Task: estimate the PET-OMAD-S (machine-learned potential) result for AsBa2BiLi2 (P-6m2).
Answer: unit cell volume 175.8 Å³ and number of formula units Z 1

Q: What does DFT (r2SCAN) give for Tc2N (P63/mmc)?
A: The unit cell volume is 66.78 Å³ and the number of formula units Z is 2.

Task: estimate the r2SCAN+D4 result for fcc Al.
Answer: unit cell volume 62.84 Å³, number of atoms in the cell 4 and volume per atom 15.71 Å³

Q: What does r2SCAN0 give for F6MgZr (P-31c)?
A: The unit cell volume is 213.3 Å³ and the number of formula units Z is 2.